Calculated properties

formula, space group, theory, minimum T with no imaginary phonon modes (SCPH + r²SCAN-corrected MLIP) [K], "static ω of the softest cell-doubling phonon (T = 300 K, SCPH, r²SCAN-corrected ML potential) [cm-1]", static frequency of the lowest Γ-point optical phonon at 300 K from SCPH with an r2SCAN-corrected potential [cm-1], minimum static SCPH frequency in the supercell at 300 K with a machine-learned potential corrected to r2SCAN [cm-1], "lattice vibrational entropy at T = 300 K (SCPH, ML force field corrected to r2SCAN) [J/(mol K)]", SCPH phonon free energy at 300 K using a machine-learned potential corrected to r2SCAN [meV atom⁻¹]
rhombohedral Sr₄N₂HBr, R3̄m, "self-consistent phonons (a learned potential corrected by r²SCAN, on DFT's structure as the potential relaxed it when warm)", 0.0, 25, 41, 25, 240.8, -4.8
alpha-BaZn2As2, Pnma, "self-consistent phonons (a learned potential corrected by r²SCAN, on DFT's structure as the potential relaxed it when warm)", 0.0, 32, 48, 32, 196.0, -41.3